We ran r2SCAN meta-GGA on ordered Mg₀.₂₅Hg₀.₇₅S (P-43m) and found that its optical dielectric constant calculated with r2SCAN is 7.18. We ran r²SCAN+rVV10 on LaYTe₃ (Cmcm) (for T = 600 K) and found that its cubic anharmonic force as a percentage of the harmonic force at classical thermal displacements is 26, its percentage of the inverse lifetime of heat-carrying phonons due to four-phonon collisions is 23 and its percentage of lattice thermal conductivity from wave-like tunnelling is 24. When TiCo₂Pt (P4/mmm) ((001) biaxial strain, ε = -0.75%) is calculated with EAM (force field) (remark: doubtful: it relaxed to a cell whose proportions differ from the given one's by over 8%), the lowest optical phonon frequency at Γ (imaginary shown as negative) is 139.9 1/cm. When Zn₂AgInTe₄ (I-42m) is calculated with DD-r²SCANH, the calculated bandgap energy is 1.63 eV. When Zr₃RhPt₂Zn₃ (P-62m) is calculated with r2SCAN meta-GGA, the formation energy is -0.82 eV per atom. We ran HSE06 hybrid DFT on ordered KCd₀.₅Zn₀.₅P (P-6m2) and found that its calculated min. direct gap is 0.939 eV. We ran r2SCAN meta-GGA on Ca₂MgAsP (Cmc2₁) (remark: signs depend on the cell's orientation) and found that its 23 component of the linear electro-optic tensor r is 1.14 pm/V, its 42 component of the linear electro-optic tensor r is 0.87 pm/V, its 33 component of the linear electro-optic tensor r is -0.86 pm/V, its 13 component of the linear electro-optic tensor r is 0.36 pm/V and its 51 component of the linear electro-optic tensor r is -0.28 pm/V. We ran r²SCAN+U on CaLa₂MoO₆ (P2₁/c) and found that its energy above hull (E_hull) is 1 meV atom⁻¹ and its theoretical density is 6.03 g/cc. When AgAlTe₂(110) covered by KLuS₂(10-14) is calculated with r²SCAN+rVV10 with HSE06 band edges, the hole barrier from KLuS₂ into AgAlTe₂ is -1.21 eV and the electron barrier from AgAlTe₂ into KLuS₂ is 0.111 eV. When AgCo(SO₄)₂ (P-1) is calculated with r²SCAN+U, the energy above hull (E_hull) is 46 meV atom⁻¹ and the theoretical density is 4.27 g/cc. When YPdGe2 (R-3m) is calculated with r2SCAN meta-GGA, the plasma frequency ωp is 4.34 eV, the rms electron group velocity at EF is 6.95 ×10⁵ m/s, the resistivity–mean free path product (ρλ) is 19.5 ×10⁻¹⁶ Ω m², the ħω_p,min is 4.25 eV, the maximum plasma energy ħω_p is 4.51 eV and the best-axis ρλ is 18.9 ×10⁻¹⁶ Ω m². We ran r2SCAN meta-GGA on NbPtCu4 (F-43m) and found that its average Bader volume of Nb is 13.4 Å^3, its average Bader volume of Pt is 19.4 Å^3 and its average Bader volume of Cu is 11.1 Å^3. When BaHgP (P6₃/mmc) is calculated with GGA-PBEsol, the theoretical density is 7.525 g/cc, the average nearest-neighbour interatomic distance is 2.895 angstrom, the a is 4.505 angstrom, the c-axis length is 9.262 angstrom and the ⟨dNN⟩ (Hg site, 3-fold coordination) is 2.601 angstrom. We ran r2SCAN meta-GGA on a Be–Be defect pair (Be_{Ga}–Be_{Ga}) in GaN (remark: the host may rearrange around Be_Ga–Be_Ga(+1)) and found that its charge-state transition level (−/+) referenced to the VBM is -0.04 eV. We ran HSE06 + spin-orbit coupling on hole transport in BaSb (P-62m) and found that its peak thermoelectric power factor per relaxation time at room temperature is 3.0 ×10¹⁰ W/(m K² s), its peak thermoelectric power factor per relaxation time at 600 K is 7.5 ×10¹⁰ W/(m K² s) and its peak thermoelectric power factor per relaxation time at 900 K is 12 ×10¹⁰ W/(m K² s). We ran r²SCAN+rVV10 on amorphous 55Ga₂O₃–45SiO₂ (mol%) (remark: a learned potential made the glass) and found that its density (d) is 4.133 g/cc, its Young's modulus is 85.343 GPa, its average cation coordination number is 4.342, its average bond length is 1.819 angstrom and its formation energy is -2.273 eV per atom. When Mo2Te3Se (P21/m) is calculated with r²SCAN+rVV10, the calculated bandgap energy is 0.79 eV. When FePt₄ (C2) is calculated with r2SCAN meta-GGA, the compression modulus is 246 GPa. We ran r2SCAN meta-GGA on ScVO₂(SeO₃)₂ (P2₁/c) and found that its C46 is 7.5 GPa. When CsPuWO₆ (Imma) is calculated with r2SCAN meta-GGA, the mean atomic volume is 17.1 Å^3/atom. When amorphous Ti88Hf12 oxide is calculated with r²SCAN+rVV10 (remark: a learned potential made the glass), the density (d) is 4.608 g/cc, the Young's modulus is 128.788 GPa, the average cation coordination number is 5.747, the average bond length is 1.960 angstrom and the formation energy is -3.350 eV per atom. We ran r²SCAN with HSE06 band edges on a Sc atom occupying a Zr lattice site in o-Zr₃N₄ (4c site (0.23, 0.25, 0.85)) and found that its acceptor ionization energy (−/0) is 0.00 eV and its charge-state transition level (−/0) under the CBM is 1.98 eV. We ran HSE12 on Ta₂Mo₂CoIrRh₂ (Pmmm) (1/1 SL) and found that its density of states N(E) averaged over approximately EF ± 0.4 eV is 0.522 states/eV per atom. We ran r2SCAN meta-GGA on Ba₄Sn₃O₁₀ (Cmce) and found that its n(Ba 5p) per atom summed over filled states is 5.9, its occupied Ba 5p band center relative to the valence band maximum is -10.59 eV, its n(Sn 5s) per atom summed over filled states is 0.7, its occupied Sn 5s band center relative to the valence band maximum is -5.83 eV, its n(Sn 5p) per atom summed over filled states is 0.9 and its occupied Sn 5p band center relative to the valence band maximum is -3.15 eV.